DFT results

With r²SCAN, we obtain for La2Cr3Si4 (space group P21/c) a La 5d PDOS per atom integrated over occupied states of 2.2, an occupied La 5d band centre relative to EF of -2.31 eV, a La 4f PDOS per atom integrated over occupied states of 0.2, an occupied La 4f band centre relative to EF of -1.51 eV, a Cr 3d PDOS per atom integrated over occupied states of 5.0 and an occupied Cr 3d band centre relative to EF of -2.11 eV. Calculations on tetragonal CaRh2In2 (space group P4/mbm, tetragonal) with r²SCAN yield a Rh 4d PDOS per atom integrated over occupied states of 8.6, an occupied Rh 4d band centre relative to EF of -2.28 eV, an In 5s PDOS per atom integrated over occupied states of 1.1, an occupied In 5s band centre relative to EF of -6.37 eV, an In 5p PDOS per atom integrated over occupied states of 2.2 and an occupied In 5p band centre relative to EF of -3.22 eV. Calculations on rhombohedral Tl2NiRh3F12 (space group R-3m, rhombohedral) with r²SCAN+U yield a Tl 6s PDOS per atom integrated over occupied states of 1.9, an occupied Tl 6s band centre relative to EF of -5.08 eV, a Tl 6p PDOS per atom integrated over occupied states of 0.3, an occupied Tl 6p band centre relative to EF of -5.73 eV, a Ni 3d PDOS per atom integrated over occupied states of 8.1 and an occupied Ni 3d band centre relative to EF of -4.39 eV. With r²SCAN+U, we obtain for triclinic AgCo2F6 (space group P-1, triclinic) an Ag 4d PDOS per atom integrated over occupied states of 9.4, a VBM-referenced center of mass of the occupied Ag 4d partial DOS of -2.28 eV, a Co 3d PDOS per atom integrated over occupied states of 7.1, a VBM-referenced center of mass of the occupied Co 3d partial DOS of -2.51 eV, a F 2p PDOS per atom integrated over occupied states of 5.7 and a VBM-referenced center of mass of the occupied F 2p partial DOS of -4.02 eV. Calculations on orthorhombic BaZnIn2Ge (space group Imm2, orthorhombic) with r²SCAN yield a Ba 5p PDOS per atom integrated over occupied states of 6.0, an occupied Ba 5p band centre relative to EF of -14.16 eV, a Zn 3d PDOS per atom integrated over occupied states of 10, an occupied Zn 3d band centre relative to EF of -7.51 eV, an In 5s PDOS per atom integrated over occupied states of 1.2 and an occupied In 5s band centre relative to EF of -6.08 eV. Calculations on tetragonal TlCu2Se2 (space group I4/mmm, tetragonal) with r²SCAN yield a Tl 6s PDOS per atom integrated over occupied states of 1.9, an occupied Tl 6s band centre relative to EF of -5.14 eV, a Tl 6p PDOS per atom integrated over occupied states of 1.0, a Cu 3d PDOS per atom integrated over occupied states of 9.7, an occupied Cu 3d band centre relative to EF of -2.47 eV and a Se 4p PDOS per atom integrated over occupied states of 4.7. Calculations on tetragonal Ba3Sc2O5S (space group P4/mmm, tetragonal) with r²SCAN yield a S 3p PDOS per atom integrated over occupied states of 5.4 and a VBM-referenced center of mass of the occupied S 3p partial DOS of -0.76 eV. Calculations on rhombohedral NaScGa2I6 (space group R3, rhombohedral) with r²SCAN+rVV10 yield a Sc 3d PDOS per atom integrated over occupied states of 1.6, a Ga 4s PDOS per atom integrated over occupied states of 1.9, a VBM-referenced center of mass of the occupied Ga 4s partial DOS of -3.60 eV, a Ga 4p PDOS per atom integrated over occupied states of 1.1, an I 5p PDOS per atom integrated over occupied states of 5.3 and a VBM-referenced center of mass of the occupied I 5p partial DOS of -2.37 eV. With r²SCAN, we obtain for monoclinic Sc2WC2 (space group C2/c, monoclinic) a Sc 3d PDOS per atom integrated over occupied states of 1.8, an occupied Sc 3d band centre relative to EF of -2.41 eV, a W 5d PDOS per atom integrated over occupied states of 4.7, a C 2p PDOS per atom integrated over occupied states of 3.4 and an occupied C 2p band centre relative to EF of -3.77 eV. With r²SCAN+U+rVV10, we obtain for monoclinic K2AgFeCl6 (space group P2_1/c, monoclinic) a K 3p PDOS per atom integrated over occupied states of 6.0, a VBM-referenced center of mass of the occupied K 3p partial DOS of -12.28 eV, an Ag 4d PDOS per atom integrated over occupied states of 9.9, a VBM-referenced center of mass of the occupied Ag 4d partial DOS of -2.12 eV, a Fe 3d PDOS per atom integrated over occupied states of 5.8 and a VBM-referenced center of mass of the occupied Fe 3d partial DOS of -6.54 eV. Calculations on takedaite (Ca3(BO3)2) with r²SCAN yield a B 2p PDOS per atom integrated over occupied states of 1.0, a VBM-referenced center of mass of the occupied B 2p partial DOS of -4.03 eV, an O 2p PDOS per atom integrated over occupied states of 5.1 and a VBM-referenced center of mass of the occupied O 2p partial DOS of -2.28 eV. With r²SCAN, we obtain for Ba2Pd3In4Sn (space group P-4m2) a Ba 5p PDOS per atom integrated over occupied states of 5.9, an occupied Ba 5p band centre relative to EF of -13.71 eV, a Pd 4d PDOS per atom integrated over occupied states of 9.4, an occupied Pd 4d band centre relative to EF of -2.81 eV, an In 5s PDOS per atom integrated over occupied states of 1.3 and an occupied In 5s band centre relative to EF of -5.45 eV. With r²SCAN, we obtain for CdZrWO6 (space group P42nm) a Cd 4d PDOS per atom integrated over occupied states of 9.9, a VBM-referenced center of mass of the occupied Cd 4d partial DOS of -6.44 eV, a Zr 4d PDOS per atom integrated over occupied states of 1.7, a VBM-referenced center of mass of the occupied Zr 4d partial DOS of -3.48 eV, a W 5d PDOS per atom integrated over occupied states of 3.0 and a VBM-referenced center of mass of the occupied W 5d partial DOS of -4.51 eV. With r²SCAN+U, we obtain for triclinic CuCd2(AsO4)2 (space group P-1, triclinic) an As 4p PDOS per atom integrated over occupied states of 1.2, a VBM-referenced center of mass of the occupied As 4p partial DOS of -4.76 eV, an O 2p PDOS per atom integrated over occupied states of 5.1 and a VBM-referenced center of mass of the occupied O 2p partial DOS of -2.66 eV. With r²SCAN+rVV10, we obtain for monoclinic Rb2Pb3I8 (space group C2/m, monoclinic) a Rb 4p PDOS per atom integrated over occupied states of 6.0, a VBM-referenced center of mass of the occupied Rb 4p partial DOS of -9.98 eV, a Pb 6s PDOS per atom integrated over occupied states of 2.0, a VBM-referenced center of mass of the occupied Pb 6s partial DOS of -6.64 eV, a Pb 6p PDOS per atom integrated over occupied states of 1.6 and an I 5p PDOS per atom integrated over occupied states of 5.4. Calculations on tetragonal Ti4Nb3Bi (space group P4/mmm, tetragonal) with r²SCAN yield a Bi 6p PDOS per atom integrated over occupied states of 3.6 and an occupied Bi 6p band centre relative to EF of -4.09 eV. With r²SCAN+U+rVV10, we obtain for triclinic TlVI4 (space group P-1, triclinic) a Tl 6s PDOS per atom integrated over occupied states of 1.9, a VBM-referenced center of mass of the occupied Tl 6s partial DOS of -4.52 eV, a Tl 6p PDOS per atom integrated over occupied states of 1.0, a V 3d PDOS per atom integrated over occupied states of 3.6, a VBM-referenced center of mass of the occupied V 3d partial DOS of -2.13 eV and an I 5p PDOS per atom integrated over occupied states of 5.3. With r²SCAN, we obtain for orthorhombic AgAuSe (space group Cmcm, orthorhombic) an Ag 4d PDOS per atom integrated over occupied states of 9.9, a VBM-referenced center of mass of the occupied Ag 4d partial DOS of -4.12 eV, an Au 5d PDOS per atom integrated over occupied states of 9.6, a VBM-referenced center of mass of the occupied Au 5d partial DOS of -4.04 eV, a Se 4p PDOS per atom integrated over occupied states of 4.7 and a VBM-referenced center of mass of the occupied Se 4p partial DOS of -3.73 eV. Calculations on Ti10GaSb5 (space group I422) with r²SCAN yield a Sb 5s PDOS per atom integrated over occupied states of 1.5, an occupied Sb 5s band centre relative to EF of -10.59 eV, a Sb 5p PDOS per atom integrated over occupied states of 3.7 and an occupied Sb 5p band centre relative to EF of -3.96 eV. With r²SCAN+rVV10, we obtain for monoclinic KAgTiSe3 (space group P2_1/m, monoclinic) a K 3p PDOS per atom integrated over occupied states of 6.0, a VBM-referenced center of mass of the occupied K 3p partial DOS of -14.13 eV, an Ag 4d PDOS per atom integrated over occupied states of 9.7, a VBM-referenced center of mass of the occupied Ag 4d partial DOS of -4.55 eV, a Ti 3d PDOS per atom integrated over occupied states of 2.6 and a VBM-referenced center of mass of the occupied Ti 3d partial DOS of -2.73 eV. Calculations on tetragonal FrPbCl3 (space group P4/mbm, tetragonal) with r²SCAN+rVV10 yield a Pb 6s PDOS per atom integrated over occupied states of 2.0, a VBM-referenced center of mass of the occupied Pb 6s partial DOS of -6.77 eV, a Pb 6p PDOS per atom integrated over occupied states of 1.3, a Cl 3p PDOS per atom integrated over occupied states of 5.6 and a VBM-referenced center of mass of the occupied Cl 3p partial DOS of -2.73 eV. Calculations on tetragonal Hf4CoGe (space group P4/mcc, tetragonal) with r²SCAN yield a Ge 4p PDOS per atom integrated over occupied states of 3.1 and an occupied Ge 4p band centre relative to EF of -3.18 eV. With r²SCAN, we obtain for orthorhombic Ba3Pd9Sn2 (space group Immm, orthorhombic) a Sn 5p PDOS per atom integrated over occupied states of 2.8 and an occupied Sn 5p band centre relative to EF of -3.15 eV. With r²SCAN+U, we obtain for monoclinic Zn2FeIrO6 (space group P2_1/c, monoclinic) an O 2p PDOS per atom integrated over occupied states of 5.1 and an occupied O 2p band centre relative to EF of -4.21 eV.